Calculated properties

formula  space group  case  method  remark  result
Sc4CdZnO8  F-43m, cubic  neutral vacant O site (Vac_{O}) (next to 3 Sc and 1 Zn), 28-atom simulation cell, with respect to the elemental phases  MACE-MPA-0 (machine-learned potential)  -  defect formation energy 5.89 eV
C11H9ClN2O2  P-1, triclinic  -  r2SCAN+rVV10  -  d_NN(C–Cl) 1.74 Å
YInSi  Cmcm, orthorhombic  -  r²SCAN  -  shortest Si–Si distance 2.41 Å; d_NN(In–Si) 2.89 Å; d_NN(Y–Si) 2.95 Å
Li2CdGeS3Se  Cm  -  r²SCAN  -  frequency of the lowest Γ-point optical mode (negative values denote imaginary frequencies) 69.09 cm⁻¹
CuZnF4  Cmmm, orthorhombic  -  r²SCAN  -  m_h* (∥ c) 1.9 m_e
Tb2PbTe  R-3m, rhombohedral  temperature: 300  Boltzmann equation in r2SCAN  without scattering by electrons; metallic, and in good metals electrons carry most of the heat; the lattice part leaves out scattering by electrons, so may be too high  average κ_L at 300 K (BTE, r2SCAN) 9.86 W/mK; κ_lat along the lowest-conductivity axis (T = 300 K, r²SCAN) 9.35 W/mK; lattice thermal conductivity anisotropy ratio κ_max/κ_min at 300 K (BTE, r2SCAN) 1.08
InAl2PAs2  Imm2, orthorhombic  -  r²SCAN  -  frequency of the lowest Γ-point optical mode (negative values denote imaginary frequencies) 80.68 cm⁻¹; directionally averaged lattice thermal conductivity κ_L at 300 K 27.44 W/mK; average lattice thermal conductivity of the isotopically pure crystal at 300 K 27.49 W/mK
Zr2PtAuAl2  P-6m2, hexagonal  -  r²SCAN  -  magnitude of the Zr spin magnetic moment with spin-orbit coupling 0.32 μ_B; net spin moment with SOC 1.18 μB per formula unit
RbK2LuV2O8  P-3m1, trigonal  -  r²SCAN  -  magnitude of the K quadrupole coupling constant 0.501 MHz; highest nuclear quadrupole resonance frequency of potassium 0.250 MHz; electric field gradient V_zz at Lu -3.28 ×10²¹ V/m²; EFG asymmetry parameter η at the Lu site 0.00; magnitude of the Lu quadrupole coupling constant 276 MHz; highest nuclear quadrupole resonance frequency of lutetium 59.2 MHz
VCr14Mn  Cmmm, orthorhombic  -  r²SCAN  -  magnetic moment per atom 0.01 μB/atom
Cu5Zn2Ga2  C2/m, monoclinic  -  r²SCAN  -  real dielectric function ε_1(633 nm) -13; imaginary permittivity ε″ at 633 nm 11
Pb3In2Te3I2  Cmcm, orthorhombic  (010) slab  r²SCAN  -  surface energy γ 0.09 J m⁻²
Cd5OS4  I-4m2, tetragonal  (101) slab  r²SCAN  -  surface energy γ 0.56 J m⁻²
WMo2Te6  P3m1, trigonal  -  r2SCAN+rVV10  -  rate of change of the band gap with pressure -43.4 meV/GPa; calculated volume deformation potential of the band gap a_V 1.28 eV; calculated dE_g^dir/d ln V -1.23 eV; inverse volume compressibility 29.4 GPa
MgHgSn2As4  I-4, tetragonal  (110) slab, MgSnAs2 termination above HgSnAs2, from the bulk band edges  HSE06  -  surface IP 5.15 eV
TlAg3TiTe4  P-43m  -  r2SCAN + SOC  -  valence-band split-off energy 0.25 eV; VB spin splitting 4 meV; spin splitting Δ_CB 130 meV; linear spin-splitting coefficient of the conduction band 0.55 eV Å
CaGe2Ir2  I4/mmm, tetragonal  -  rSCAN  -  volume per atom 18.6 Å³/atom
Ru2SbAs3  Pm, monoclinic  holes  HSE06 + SOC  -  maximum S²σ/τ at 300 K 18 ×10¹⁰ W/(m K² s); maximum S²σ/τ at 600 K 55 ×10¹⁰ W/(m K² s); maximum S²σ/τ at 900 K 94 ×10¹⁰ W/(m K² s)
CsRbMoO4  P21/m, monoclinic  -  r2SCAN shifted to the HSE06 gap  -  static refractive index n(0) 1.75; ε_∞ 3.07; index of refraction n for 589 nm light 1.78; optical anisotropy Δn in the long-wavelength limit 0.025; birefringence value (Δn) at λ = 589 nm 0.027; constringence 37
MgHg3S4  P-43m, cubic  -  the study of doping limits (r2SCAN, against HSE06's band edges)  -  upper limit of the Fermi level under n-type doping, measured down from the CBM -0.54 eV
Ca2SnO4  Pbam  Al on Sn's site, in the growth that favours it most  r2SCAN with HSE06 band edges  -  formation energy at the VBM for charge state +2 0.69 eV; formation energy at the VBM for charge state +1 1.30 eV; formation energy at the VBM for charge state 0 2.19 eV; formation energy at the VBM for charge state -1 3.40 eV
ScTi3B6  Amm2, orthorhombic  spin-orbit: if heavy  phonons alone in r2SCAN, at 300 K  -  phonon contribution to the electrical resistivity at 300 K 18.01 μΩ·cm; electronic mean free path ℓ at T = 300 K from r²SCAN, with any spin–orbit coupling correction included 8.3 nm
CaMnO2  P4/mmm, tetragonal  -  HSE06  -  calculated E_g^dir 3.95 eV
CsNa2Be6(BO3)5  C2  -  r²SCAN  -  upper bound on the polarization switching barrier 307 meV/atom; upper bound on the theoretical polarization switching field 146 MV/cm; energy of the nonpolar reference structure relative to the polar phase 307 meV/atom